Nb2(PO4)3 [C2/c] by DFT-r2SCAN -> mean atoms-in-molecules (AIM) basin volume for Nb 9.5 Å3, mean atoms-in-molecules (AIM) basin volume for P 2.8 Å3, mean atoms-in-molecules (AIM) basin volume for O 16.5 Å3
Rb2NaTlCl6 (rubidium sodium thallium chloride) [No. 14] by r2SCAN+rVV10 -> electron density-of-states effective mass 0.72 m0, effective density of states in the conduction band at 300 K 1.5e+19 cm^-3, energy separation between the two lowest conduction bands 0.53 eV, mh 6.7 m0, m*_DOS,h 10 m0, NV (300 K) 8.5e+20 cm^-3
C17H16O4S [No. 9] by r2SCAN+rVV10 -> EFG Vzz (S) -25.1 ×10²¹ V/m², sulfur electric field gradient (EFG) asymmetry parameter 0.73, abs(CQ) for S 42.2 MHz, position of the highest-frequency peak in the sulfur NQR spectrum 22.9 MHz
Sr2ErReO6 (strontium erbium rhenium oxide) [No. 225] by DFT-r2SCAN -> local magnetic moment on Re excluding 4f moments 0.91 μB, local magnetic moment on O excluding 4f moments 0.03 μB
Sr-Ni-Ga compound SrNiGa6 [No. 123], on the lattice of CaNiGa6 by MACE-MPA-0 (machine-learned potential) -> B0 75 GPa
Ca3S2Cl2 [No. 12] by r2SCAN+rVV10 -> minimum Ca–S interatomic distance 2.75 Å, minimum Ca–Cl interatomic distance 2.80 Å
EuGd2BeO5 (europium gadolinium beryllium oxide) [No. 14] by DFT-r2SCAN -> 11 component of the elastic stiffness tensor in Voigt notation 313 GPa, 12 component of the elastic stiffness tensor in Voigt notation 122 GPa, 13 component of the elastic stiffness tensor in Voigt notation 110 GPa, 22 component of the elastic stiffness tensor in Voigt notation 227 GPa, 23 component of the elastic stiffness tensor in Voigt notation 74.0 GPa, 33 component of the elastic stiffness tensor in Voigt notation 244 GPa
Rh3Zn2Si (rhodium zinc silicide) [No. 65] by DFT-r2SCAN -> B0 215 GPa
beta-Ga2Se3 [No. 9] by DFT-HSE06 -> calculated direct band gap 2.10 eV, ρ_calc 4.90 g/cm³, formation energy with respect to competing phases -16 meV/atom [measured: band gap 1.98 eV (β, 300 K, electrical)]
PrHo3S6 (praseodymium holmium sulfide) [No. 11] by DFT-r2SCAN -> minimum Ho–S interatomic distance 2.64 Å, minimum Pr–S interatomic distance 2.92 Å
Ca2MgAs2 [Cmc21], As vacancy, site 4a at 0 0.18 0.75, in the growth that favours it most by r2SCAN+rVV10 with HSE06 band edges -> defect formation energy at the valence band maximum (q = +2) -0.38 eV, defect formation energy at the valence band maximum (q = +1) -0.07 eV, defect formation energy at the valence band maximum (q = 0) 1.60 eV, defect formation energy at the valence band maximum (q = -1) 3.49 eV, defect formation energy at the valence band maximum (q = -2) 6.00 eV
C9H12ClN [No. 2] by r2SCAN+rVV10 -> abs(CQ) for Cl 1.77 MHz, position of the highest-frequency peak in the chlorine NQR spectrum 0.989 MHz
δ-Sb2Te, +1.5% uniaxial strain along [11-20] by r2SCAN+D3(BJ) -> lattice parameter a 4.307 Å, cell parameter along the c axis 17.65 Å, ρ_calc 6.457 g/cm³, mean nearest-neighbor separation 2.975 Å, minimum first-shell coordination distance d_min of Te 2.996 Å, distance from Te to its farthest first-shell neighbor 3.170 Å [measured: unstrained Sb2Te (trigonal, P-3m1): a = 4.274, c = 17.652 Å]
Sr-Cu-Au-Al compound Sr2CuAu4Al3 [No. 115] by DFT-r2SCAN -> D(EF) 0.47 per eV per atom
AgInMo2O8 [C2] by DFT-HSE06 -> calculated direct band gap 0.22 eV
Mn2SnS6 (manganese tin sulfide) [No. 12] by r2SCAN+rVV10 -> Mn-projected spin moment magnitude from a calculation with spin-orbit coupling 3.04 μB